crystal  symmetry  theory  remark  result
Sc2PbGe  Pm  HSE06 hybrid DFT  -  unit-cell volume (4 atoms) 88.41 Å³
Rb2MgGeCl6  P21  r2SCAN+rVV10  -  volume of the conventional unit cell (Z = 2) 529.6 Å³; volume per atom 26.48 Å³
NaAlGeSe4  I-4  r2SCAN meta-GGA  -  volume of the unit cell (Z = 2) 380.0 Å³; volume per atom 27.14 Å³
NbMoCN  P3m1  DFT (PBEsol)  -  cell volume V (Z = 1) 42.01 Å³
MoAg  Cmmm  PET-OMat-S (machine-learned potential)  doubtful: it relaxed to a cell whose proportions differ from the given one's by over 8%  conventional cell volume (Z = 2) 65.42 Å³
ZrNbSe2Te2  P2/m  SevenNet-l3i5 (machine-learned potential)  -  unit-cell volume 170.1 Å³; number of atoms in the cell 6
RhCo3Ag  R3m  MACE-MPA-0 (machine-learned potential)  -  unit-cell volume (hexagonal axes, 15 atoms) 199.2 Å³
Ir2PbGe  P-6m2  SevenNet-0 (machine-learned potential)  -  volume of the unit cell (Z = 1) 75.17 Å³; volume per atom 18.79 Å³
Bi8Te9  R-3m  PBE+D3(BJ)  -  cell volume (hexagonal axes, Z = 3) 1720 Å³
Ti6PdAs2  P-62m  HSE06 hybrid DFT  -  volume of the unit cell (9 atoms) 144.0 Å³; volume per atom 16.00 Å³
WSSe  P-6m2  DFT-LDA  -  unit cell volume 109.6 Å³; number of atoms in the cell 6
Mg3ZnS4  Pmn21  r2SCAN meta-GGA  -  unit-cell volume 349.3 Å³; number of atoms in the cell 16
Re2N  P63/mmc  SevenNet-0 (machine-learned potential)  -  unit cell volume (6 atoms) 70.36 Å³; volume per atom 11.73 Å³
MoPd9Au2  P4/mmm  r2SCAN meta-GGA  -  unit cell volume 184.0 Å³; number of formula units Z 1; volume per atom 15.33 Å³
orthorhombic Cu2ZnSiS4  -  r2SCAN meta-GGA  -  unit cell volume (Z = 2) 286.6 Å³
InGa3SbAs3  P1  PET-OMat-S (machine-learned potential)  -  unit cell volume (16 atoms) 428.2 Å³; volume per atom 26.76 Å³
chalcopyrite AgAlSe2  -  PBEsol+D3(BJ)  -  cell volume V 374.0 Å³; number of atoms in the cell 16
LuHgHf2N2  P6_3/mmc  r2SCAN meta-GGA  -  volume of the unit cell (12 atoms) 184.8 Å³
MgPt2Si  I4/mmm  r2SCAN meta-GGA  -  conventional cell volume 116.5 Å³; number of formula units Z 2
Be2Ge2P3Sb  C2  SevenNet-l3i5 (machine-learned potential)  -  cell volume V 310.0 Å³; number of formula units Z 2
CsNaHgTe2  I-4m2  r2SCAN meta-GGA  -  cell volume V (Z = 2) 366.2 Å³
Li3VS2Se2  Cmm2  PET-MAD-S 1.6 (machine-learned potential)  -  unit cell volume (Z = 2) 435.8 Å³; volume per atom 27.24 Å³
InGa3P2As2  P3m1  PET-OMat-S (machine-learned potential)  -  cell volume 189.5 Å³; number of atoms in the cell 8
PtCdBi  F-43m  r2SCAN meta-GGA  -  volume of the conventional unit cell (Z = 4) 282.1 Å³; volume per atom 23.51 Å³
NbAs  Fm-3m  PET-MAD-S 1.6 (machine-learned potential)  -  cell volume 146.3 Å³; number of formula units Z 4
ScInN2  Pmc2_1  r2SCAN meta-GGA  -  cell volume (8 atoms) 119.4 Å³
SrIBr  P4/nmm  PBE0  -  unit cell volume 211.3 Å³; number of atoms in the cell 6; volume per atom 35.21 Å³
GeO2  C2/m  r2SCAN meta-GGA  -  cell volume (Z = 10) 369.9 Å³
Zn2Cd3HgS4Se2  P1  DFT (PBEsol)  -  unit-cell volume (Z = 1) 286.6 Å³
La8Sc7AlO24  P-1  HSE06 hybrid DFT  -  unit cell volume (40 atoms) 518.8 Å³; volume per atom 12.97 Å³
Cs2HgCrS4  I-4  DFT (PBE)  -  conventional cell volume 505.1 Å³; number of formula units Z 2
ZnHgS2  P2_1/m  DFT-LDA  -  cell volume V 169.7 Å³; number of formula units Z 2